DFT results

cesium sodium ruthenium fluoride (Cs2NaRuF6) [Fm-3m, cubic] by r2SCAN → electron effective mass m_n* (density of states) 32 m_e, electron effective density of states (Nc) at 300 K 4.5e+21 cm⁻³, energy separation to the next conduction band of the same spin 1.35 eV, hole effective mass 30 m_e, density of states effective mass of holes 17 m_e, valence band effective density of states N_v at 300 K 1.7e+21 cm⁻³
potassium thallium magnesium fluoride (KTlMg2F6) [P4/mmm, tetragonal] by r2SCAN → electron effective mass m_n* (density of states) 2.4 m_e, electron effective density of states (Nc) at 300 K 9.4e+19 cm⁻³, spacing of the two lowest CBs 1.50 eV, hole effective mass 1.5 m_e, density of states effective mass of holes 4.7 m_e, valence band effective density of states N_v at 300 K 2.5e+20 cm⁻³
barium tin sulfide (BaSnS3) [Cmcm, orthorhombic] by r2SCAN+rVV10 → electron effective mass m_n* (density of states) 0.20 m_e, electron effective density of states (Nc) at 300 K 2.3e+18 cm⁻³, spacing of the two lowest CBs 1.65 eV, hole effective mass 1.0 m_e, density of states effective mass of holes 1.3 m_e, valence band effective density of states N_v at 300 K 3.7e+19 cm⁻³
sodium lithium protactinium selenide (Na3LiPa2Se6) [C2/m, monoclinic] by r2SCAN+rVV10 → electron effective mass m_n* (density of states) 12 m_e, electron effective density of states (Nc) at 300 K 1.1e+21 cm⁻³, energy separation to the next conduction band of the same spin 0.00 eV, density of states effective mass of holes 31 m_e, valence band effective density of states N_v at 300 K 4.3e+21 cm⁻³, E(VB) − E(VB−1) in the spin channel of the valence-band maximum 1.84 eV
Rb2Cd2Te2S [C2/m, monoclinic] by r2SCAN+rVV10 → electron effective mass m_n* (density of states) 0.33 m_e, electron effective density of states (Nc) at 300 K 4.7e+18 cm⁻³, spacing of the two lowest CBs 0.76 eV, hole effective mass 0.83 m_e, density of states effective mass of holes 1.6 m_e, valence band effective density of states N_v at 300 K 5.2e+19 cm⁻³
cesium manganese iodide (Cs3MnI5) [I4/mcm, tetragonal] by r2SCAN+U+rVV10 → electron effective mass m_n* (density of states) 3.1 m_e, electron effective density of states (Nc) at 300 K 1.4e+20 cm⁻³, energy separation to the next conduction band of the same spin 0.02 eV, energy separation to the opposite-spin conduction band minimum 0.40 eV, hole effective mass 3.5 m_e, density of states effective mass of holes 2.9 m_e
lithium cobalt oxide (Li2Co3O6) [Cc, monoclinic] by r2SCAN+U → electron effective mass m_n* (density of states) 23 m_e, electron effective density of states (Nc) at 300 K 2.8e+21 cm⁻³, energy separation to the next conduction band of the same spin 0.00 eV, hole effective mass 9.5 m_e, density of states effective mass of holes 11 m_e, valence band effective density of states N_v at 300 K 9.7e+20 cm⁻³
Na2LiGdBr6 [R3] by r2SCAN+rVV10 → electron effective mass m_n* (density of states) 33 m_e, electron effective density of states (Nc) at 300 K 4.7e+21 cm⁻³, energy separation to the next conduction band of the same spin 0.04 eV, energy separation to the opposite-spin conduction band minimum 1.10 eV, hole effective mass 2.2 m_e, density of states effective mass of holes 1.6 m_e
SrAu2SiTe4 [I222] by r2SCAN+rVV10 → electron effective mass m_n* (density of states) 0.34 m_e, electron effective density of states (Nc) at 300 K 5e+18 cm⁻³, spacing of the two lowest CBs 1.61 eV, hole effective mass 0.38 m_e, density of states effective mass of holes 0.70 m_e, valence band effective density of states N_v at 300 K 1.5e+19 cm⁻³
AgGe2O2(AsO4) [C2/c, monoclinic] by r2SCAN → electron effective mass m_n* (density of states) 1.5 m_e, electron effective density of states (Nc) at 300 K 4.5e+19 cm⁻³, spacing of the two lowest CBs 0.79 eV, hole effective mass 3.0 m_e, density of states effective mass of holes 3.3 m_e, valence band effective density of states N_v at 300 K 1.5e+20 cm⁻³
C10H10N12O2Zn [P21/c] by r2SCAN+rVV10 → electron effective mass m_n* (density of states) 4.7 m_e, electron effective density of states (Nc) at 300 K 2.5e+20 cm⁻³, spacing of the two lowest CBs 0.00 eV, hole effective mass 3.3 m_e, density of states effective mass of holes 6.7 m_e, valence band effective density of states N_v at 300 K 4.4e+20 cm⁻³
AsPS4 [P-1, triclinic] by r2SCAN+rVV10 → electron effective mass m_n* (density of states) 4.0 m_e, electron effective density of states (Nc) at 300 K 2e+20 cm⁻³, spacing of the two lowest CBs 0.00 eV, hole effective mass 5.4 m_e, density of states effective mass of holes 6.1 m_e, valence band effective density of states N_v at 300 K 3.8e+20 cm⁻³